Computed values

1. AlGaTi in #63: r2SCAN energy above hull 77 meV/atom, cohesive energy 4.11 eV/atom, states at Fermi level 0.56 per eV per atom, unenhanced Sommerfeld coefficient 3.99 mJ/(mol K²), density 5.05 g/cm³
2. Br<sub>2</sub>Se in #227: r²SCAN+rVV10 energy above hull 233 meV/atom, cohesive energy 1.78 eV/atom, states at Fermi level 0.14 per eV per atom, unenhanced Sommerfeld coefficient 0.96 mJ/(mol K²), density 1.89 g/cm³
3. O<sub>3</sub>Sr in #41: r²SCAN, harmonic ratio of the lowest phonon gap's upper edge to its lower (1 if there is no gap) by r2SCAN 1.08, zero-point energy by r2SCAN 61.2 meV per atom, vibrational entropy at 298 K by r2SCAN 97.6 J/(mol K)
4. GeLaNNi in #129, (100) surface, 3.8 Å film: PBEsol+DMFT electronic heat capacity coefficient γ 2.532 mJ/(mol K²)
5. Eu<sub>2</sub>O<sub>7</sub>SbV in #46: r2SCAN energy above hull 13 meV/atom, cohesive energy 5.58 eV/atom, states at Fermi level 0.92 per eV per atom, unenhanced Sommerfeld coefficient 23.8 mJ/(mol K²), density 7.03 g/cm³, formation energy with spin-orbit coupling -2.721 eV/atom
6. Tm2Cu2In in P4/mbm: r2SCAN vibrational entropy (50 K) 32.0 J/(mol K), vibrational entropy (100 K) 88.5 J/(mol K), vibrational entropy (200 K) 165.0 J/(mol K), vibrational entropy (298 K) 213.0 J/(mol K), vibrational entropy (600 K) 299.0 J/(mol K), vibrational entropy (1000 K) 362.5 J/(mol K)
7. Ti4RuCu3 in P4mm: PBEsol+DMFT electronic heat capacity coefficient γ 19.448 mJ/(mol K²)
8. Ca23PbGe4O32 in Cmmm: r²SCAN, harmonic, at constant volume harmonic heat capacity at 298 K by r2SCAN 1224 J/(mol K)
9. ScYZn in #194: r2SCAN energy above hull 40 meV/atom, cohesive energy 3.45 eV/atom, states at Fermi level 0.24 per eV per atom, unenhanced Sommerfeld coefficient 1.74 mJ/(mol K²), density 4.82 g/cm³
10. AgCu<sub>2</sub>GaSc<sub>4</sub> in #166: r2SCAN energy above hull 24 meV/atom, cohesive energy 4.07 eV/atom, states at Fermi level 0.67 per eV per atom, unenhanced Sommerfeld coefficient 12.72 mJ/(mol K²), density 5.53 g/cm³
11. Ni2Si in P-62m: PBEsol+DMFT electronic heat capacity coefficient γ 2.553 mJ/(mol K²)
12. Ru2RhNi2Ga5 in R-3m, -0.5% uniaxial strain along [0001]: PBEsol+DMFT electronic heat capacity coefficient γ 10.07 mJ/(mol K²)
13. C<sub>4</sub>FeSc<sub>3</sub> in #71, (100) surface, 5.0 Å film: PBEsol+DMFT electronic heat capacity coefficient γ 50.640 mJ/(mol K²)
14. Sr2VO3(PO4) in Cm: r2SCAN isochoric heat capacity (50 K) 46 J/(mol K), isochoric heat capacity (100 K) 100 J/(mol K), isochoric heat capacity (200 K) 163 J/(mol K), isochoric heat capacity (298 K) 197 J/(mol K), isochoric heat capacity (600 K) 245 J/(mol K), isochoric heat capacity (1000 K) 263 J/(mol K)
15. FeMnV<sub>3</sub> in #12: r2SCAN energy above hull 112 meV/atom, cohesive energy 4.42 eV/atom, states at Fermi level 0.82 per eV per atom, unenhanced Sommerfeld coefficient 9.70 mJ/(mol K²), density 7.15 g/cm³
16. Ce<sub>3</sub>In<sub>2</sub>Pt<sub>3</sub>Sn in #38: r2SCAN energy above hull 0.0 meV/atom, cohesive energy 5.20 eV/atom, states at Fermi level 1.26 per eV per atom, unenhanced Sommerfeld coefficient 26.73 mJ/(mol K²), density 10.81 g/cm³, formation energy with spin-orbit coupling -1.074 eV/atom
17. AsCr<sub>3</sub> in #223: r2SCAN energy above hull 271 meV/atom, cohesive energy 3.26 eV/atom, states at Fermi level 0.59 per eV per atom, unenhanced Sommerfeld coefficient 5.60 mJ/(mol K²), density 7.31 g/cm³
18. TiIrAl in P-62m: PBEsol+DMFT electronic heat capacity coefficient γ 2.385 mJ/(mol K²)
19. Eu<sub>4</sub>NaS<sub>5</sub> in #87: r²SCAN+rVV10 energy above hull 0.0 meV/atom, cohesive energy 4.92 eV/atom, states at Fermi level 1.12 per eV per atom, unenhanced Sommerfeld coefficient 26.4 mJ/(mol K²), density 5.35 g/cm³
20. PtS<sub>6</sub>SnV in #8: PBEsol+DMFT electronic heat capacity coefficient γ 44.181 mJ/(mol K²)
21. AsBInP in #156: PBEsol lowest optical phonon at the zone centre (negative if imaginary) 61.75 cm⁻¹, mean linear thermal expansion coefficient at 300 K 5.148 10⁻⁶/K, thermal expansion coefficient across the c axis at 300 K 5.239 10⁻⁶/K, thermal expansion coefficient along the c axis at 300 K 4.965 10⁻⁶/K, mean Grüneisen parameter at 300 K 0.681, heat capacity at constant pressure at 300 K 84.28 J/(mol K)
22. Cs<sub>2</sub>SSb<sub>2</sub>Sc<sub>2</sub> in #139: r²SCAN+rVV10 energy above hull 0.0 meV/atom, cohesive energy 3.92 eV/atom, states at Fermi level 0.27 per eV per atom, unenhanced Sommerfeld coefficient 4.48 mJ/(mol K²), density 4.48 g/cm³, formation energy with spin-orbit coupling -1.261 eV/atom
23. B<sub>2</sub>GaN<sub>2</sub>P in #119: PET-OMAD-S (machine-learned potential) entropy at 298.15 K 68.22 J/(mol K)
24. Ba<sub>2</sub>Mg<sub>3</sub>Sn<sub>4</sub>Zn in #115: r2SCAN energy above hull 46 meV/atom, cohesive energy 2.89 eV/atom, states at Fermi level 0.21 per eV per atom, unenhanced Sommerfeld coefficient 4.9 mJ/(mol K²), density 5.21 g/cm³, formation energy with spin-orbit coupling -0.515 eV/atom
25. NZr in #166, spin-orbit: if heavy: r²SCAN with the coupling to phonons Sommerfeld coefficient γ in r2SCAN, with any correction for spin-orbit coupling 2.59 mJ/(mol K²) [lab value: NZr (B1, Fm-3m): Sommerfeld coefficient 2.66 mJ/(mol K²) (low-temperature specific heat)]
26. LaY2TaO7 in Cmcm: r2SCAN vibrational entropy (50 K) 15 J/(mol K), vibrational entropy (100 K) 59 J/(mol K), vibrational entropy (200 K) 155 J/(mol K), vibrational entropy (298 K) 234 J/(mol K), vibrational entropy (600 K) 404 J/(mol K), vibrational entropy (1000 K) 538 J/(mol K)
27. Co<sub>4</sub>MnSc in #216: r2SCAN energy above hull 0.0 meV/atom, cohesive energy 4.60 eV/atom, states at Fermi level 1.05 per eV per atom, unenhanced Sommerfeld coefficient 14.76 mJ/(mol K²), density 7.15 g/cm³
28. Pd<sub>2</sub>PtV in #123, -1.6% biaxial strain in the (100) plane: PBEsol+DMFT electronic heat capacity coefficient γ 50.08 mJ/(mol K²)
29. Fe<sub>2</sub>P in #140: PBEsol+DMFT electronic heat capacity coefficient γ 41.16 mJ/(mol K²)
30. Y2RuZn2 in C2/m: r2SCAN energy above hull 43 meV/atom, cohesive energy 3.86 eV/atom, states at Fermi level 0.72 per eV per atom, unenhanced Sommerfeld coefficient 8.45 mJ/(mol K²), density 6.48 g/cm³
31. B<sub>2</sub>Co<sub>5</sub>Ta<sub>3</sub> in #127: r2SCAN vibrational entropy (50 K) 15 J/(mol K), vibrational entropy (100 K) 68 J/(mol K), vibrational entropy (200 K) 174 J/(mol K), vibrational entropy (298 K) 254 J/(mol K), vibrational entropy (600 K) 415 J/(mol K), vibrational entropy (1000 K) 539 J/(mol K)
32. Ir<sub>3</sub>Se<sub>4</sub>Te<sub>2</sub> in #12: r2SCAN energy above hull 28 meV/atom, cohesive energy 4.37 eV/atom, states at Fermi level 0.30 per eV per atom, unenhanced Sommerfeld coefficient 6.30 mJ/(mol K²), density 10.17 g/cm³, formation energy with spin-orbit coupling -0.355 eV/atom